Computed values

Co-Pd compound CoPd₃ (space group P6₃/mmc)
functional: MEAM (force field)
conventional cell volume: 109.0 Å³
number of atoms in the cell: 8

ytterbium selenite fluoride (space group P-1)
functional: DFT (r2SCAN)
volume of the unit cell (Z = 2): 186.7 Å³

B₂O₆SnTi (space group R-3)
functional: DFT (r2SCAN)
volume of the unit cell (hexagonal axes): 333.8 Å³
number of formula units Z: 3

YCuSi3 (space group P2/m)
functional: DFT (r2SCAN)
volume of the conventional unit cell: 169.6 Å³
number of formula units Z: 2
volume per atom: 16.96 Å³

B₂C₂Nb₃Ta (space group Cm)
functional: PET-OMat-S (machine-learned potential)
cell volume V: 177.3 Å³
number of formula units Z: 2
volume per atom: 11.08 Å³

Mg-Rh-Ga compound Mg₂Rh₂Ga₃ (space group C2/m)
functional: DFT (r2SCAN)
unit cell volume (Z = 2): 231.7 Å³
volume per atom: 16.55 Å³

wurtzite gallium nitride
functional: DFT-PBEsol
unit cell volume: 45.49 Å³
number of formula units Z: 2
volume per atom: 11.37 Å³

Y₂ScInN₄ (yttrium scandium indium nitride) (space group R-3m)
functional: DFT-PBEsol
volume of the unit cell (hexagonal axes): 317.3 Å³
number of formula units Z: 3
volume per atom: 13.22 Å³

GePtS₄ (space group P2/m)
functional: rev-vdW-DF2
cell volume V: 115.5 Å³
number of atoms in the cell: 6

Cu2Zn3HgB2Se8 (space group C2)
functional: DFT (r2SCAN)
volume of the unit cell (32 atoms): 651.6 Å³

Al4Sb3As (space group P-43m)
functional: MACE-MPA-0+D3(BJ) (machine-learned potential)
cell volume: 217.3 Å³
number of atoms in the cell: 8
volume per atom: 27.16 Å³

MoRh (space group P4/mmm)
functional: DFT (LDA)
volume of the conventional unit cell: 27.99 Å³
number of formula units Z: 1

Nb₁₂GaGe₃ (niobium gallium germanide) (space group Fm-3)
functional: DFT (r2SCAN)
cell volume V: 1093 Å³
number of atoms in the cell: 64

LaTaO4 (space group Cmmm)
functional: WC
unit cell volume (Z = 2): 175.8 Å³

RbYTe₂ (rubidium yttrium telluride) (space group P6₃/mmc)
functional: DFT (r2SCAN)
conventional cell volume (8 atoms): 300.8 Å³

Ti-Cu-Ag compound Ti₂CuAg (space group P4/mmm)
functional: vdW-DF
volume of the conventional unit cell: 65.79 Å³
number of formula units Z: 1

As₂BaInS₄ (space group I222)
functional: DFT (r2SCAN)
cell volume V: 393.8 Å³
number of atoms in the cell: 16

GeCN₃H₆I₃ (space group P2₁/c)
functional: r2SCAN+rVV10
volume of the conventional unit cell (56 atoms): 1012 Å³
volume per atom: 18.07 Å³

As₄CdMgSi₂ (space group I-4)
functional: SevenNet-0 (machine-learned potential)
volume of the unit cell: 393.2 Å³
number of formula units Z: 2
volume per atom: 24.58 Å³

CdI2-type cobalt(II) iodide
functional: r2SCAN+U+rVV10
volume of the unit cell: 93.84 Å³
number of atoms in the cell: 3
volume per atom: 31.28 Å³

Mo-Ir-Pt-Ni compound Mo₄IrPt₂Ni (space group Amm2)
functional: PET-OMat-S (machine-learned potential)
volume of the unit cell: 237.4 Å³
number of formula units Z: 2

Ge₂MoNaO₆ (space group P-1)
functional: DFT (r2SCAN)
volume of the unit cell: 236.4 Å³
number of atoms in the cell: 20

BiSb3Se2Te4 (space group Cm)
functional: PET-MAD-S 1.6+D3(BJ) (machine-learned potential)
cell volume (20 atoms): 627.5 Å³

half-Heusler GePtTi
functional: DFT-PBE
conventional cell volume (12 atoms): 215.8 Å³